Within PBEsol, Ir7NiGe4 (C2/m) is found to have a volume of the unit cell of 334.5 Å³, a number of formula units Z of 2 and a volume per atom of 13.94 Å³.
Sr3Bi2 (tristrontium dibismuthide) (R-3c) was studied in PBEsol, where its unit cell volume (hexagonal axes) equals 1343 Å³ and its number of atoms in the cell equals 30.
Tl2IrBr5 (P4/mmm) was studied in MACE-MPA-0 (machine-learned potential), where its cell volume (8 atoms) equals 282.6 Å³ and its volume per atom equals 35.33 Å³.
BaHOCl (Pnma) was studied in PBEsol (remark: doubtful: this method may have relaxed the cell to another structure than the given one), where its unit-cell volume equals 276.8 Å³ and its number of formula units Z equals 4.
Within PBEsol, BaZnCO3F2 (P63/m) is found to have a conventional cell volume (Z = 2) of 198.0 Å³.
rock-salt niobium monocarbide was studied in HSEsol, where its volume of the conventional unit cell (8 atoms) equals 87.04 Å³.
Within r²SCAN, KPt2Se3 (R-3m) is found to have a cell volume (hexagonal axes) of 926.6 Å³ and a number of formula units Z of 6.
Within rev-vdW-DF2, BaH2CdO2Cl2 (P3m1) is found to have a volume of the unit cell of 143.3 Å³ and a number of atoms in the cell of 8.
Ni2MnBr6 (C2/m) was studied in r2SCAN+U+rVV10, where its conventional cell volume (18 atoms) equals 446.8 Å³ and its volume per atom equals 24.82 Å³.
Within PET-OMat-S (machine-learned potential), In2BN2P (Imm2) is found to have a volume of the unit cell of 174.3 Å³ and a number of formula units Z of 2.
Within PBE, InGaSe3 (R32) is found to have a volume of the conventional unit cell (hexagonal axes, 30 atoms) of 732.8 Å³.
Within r²SCAN, antifluorite rubidium sulfide (Fm-3m) is found to have a unit cell volume (Z = 4) of 469.8 Å³.
CuPt-ordered In2PAs (R3m) was studied in PBE, where its unit cell volume (hexagonal axes, 12 atoms) equals 339.1 Å³.
Within rVV10, LaY3TeSe3At4 (Cm) (remark: doubtful: it relaxed to a cell whose proportions differ from the given one's by over 8%) is found to have a cell volume of 897.5 Å³ and a number of formula units Z of 2.
WSiSe (P4/nmm) was studied in r2SCAN+rVV10, where its cell volume V equals 104.9 Å³ and its number of formula units Z equals 2.
Within SevenNet-0 (machine-learned potential), YIn3O6 (R3) is found to have a unit cell volume (hexagonal axes) of 411.8 Å³, a number of formula units Z of 3 and a volume per atom of 13.73 Å³.
Within LDA, PdAl2Sn2 (P-3m1) is found to have a unit cell volume of 102.3 Å³ and a number of atoms in the cell of 5.
RbKV2F6 (P63/mmc) was studied in r2SCAN+U, where its cell volume V equals 302.0 Å³ and its number of formula units Z equals 2.
Ta3WO8 (I4/mmm) was studied in SevenNet-l3i5 (machine-learned potential), where its unit-cell volume (Z = 2) equals 255.2 Å³.
Sn2P2Se6 (tin selenohypodiphosphate) (R-3) was studied in r²SCAN, where its unit cell volume (hexagonal axes) equals 867.0 Å³, its number of formula units Z equals 3 and its volume per atom equals 28.90 Å³.
Within LDA, L12 TiNi3 (Pm-3m) is found to have a volume of the conventional unit cell (Z = 1) of 43.63 Å³.
Cu5Ag4 (I4/mmm) was studied in EAM (force field), where its cell volume V equals 263.6 Å³ and its number of formula units Z equals 2.
Within r2SCAN+rVV10, BaPdAgSb2 (P4/nmm) is found to have a volume of the unit cell (10 atoms) of 255.6 Å³.
Au3PS4 (P-43m) was studied in vdW-DF-cx, where its unit cell volume (Z = 1) equals 169.7 Å³.
Ni3Al2F15 (Cm) was studied in r2SCAN+U, where its conventional cell volume equals 476.0 Å³, its number of atoms in the cell equals 40 and its volume per atom equals 11.90 Å³.
Within HSE06, Au2Al (Cmc21) is found to have a unit cell volume (12 atoms) of 206.3 Å³.
Within rVV10, trigonal iron thiogallate is found to have a cell volume V of 135.4 Å³ and a number of formula units Z of 1.
Within PBE, Sn4S5Se2Te (Cm) is found to have a conventional cell volume (24 atoms) of 653.2 Å³.
Zn3TlInSe6 (R3) was studied in PET-OMat-S+D3(BJ) (machine-learned potential), where its unit-cell volume (hexagonal axes) equals 842.0 Å³, its number of atoms in the cell equals 33 and its volume per atom equals 25.52 Å³.
Within HSE06, Ba2InSbSe5 (Cmc21) is found to have a unit-cell volume of 1090 Å³ and a number of atoms in the cell of 36.
Within PBEsol, ZrIrLiAl (F-43m) is found to have a unit cell volume (Z = 4) of 245.7 Å³.
GaSb (gallium antimonide) was studied in PBEsol, where its unit cell volume (Z = 4) equals 227.9 Å³.